First-principles data

| Formula | Symmetry | System | Theory | Remark | Result |
|---|---|---|---|---|---|
| AgZn2GaSe4 | I-42m | Se-site N | DD-RSH-CAM | further charges may be stable | E(+/0) - E_VBM 0.29 eV; E_CBM - E(+/0) 2.09 eV; E(0/-) - E_VBM 0.41 eV; E_CBM - E(0/-) 1.97 eV |
| BaAgAlF6 | P312 | - | PET-MAD-S 1.6 (machine-learned potential) | - | ΔEf -3.39 eV atom⁻¹ |
| CuInZrSe3 | Cmcm | Cu on Zr's site | DD-RSH-CAM | further charges may be stable | E(0/-) - E_VBM 0.00 eV; E_CBM - E(0/-) 0.70 eV; E(-/2-) - E_VBM 0.00 eV; E_CBM - E(-/2-) 0.70 eV; E(2-/3-) - E_VBM 0.00 eV; E_CBM - E(2-/3-) 0.70 eV |
| TlCr(PO4)2 | R-3 | - | r2SCAN meta-GGA | - | mean-field ordering temperature 204 K; Weiss temperature θW 204 K; magnon bandwidth W 145 meV |